crystal	symmetry	theory	volume per atom [Å^3/atom]
Fe2OF3	C2	r²SCAN+U	11.6
ScRh3B4	P63/m	r²SCAN	10.5